Calculated properties

Formula & Symmetry & Functional & Hole mass (in the ab plane) [m_e] & Hole mass (along c) [m_e] \\
\hline
rhombohedral NH4MnAs3S6 & R3 & r2SCAN meta-GGA & 5.8 & 5.2 \\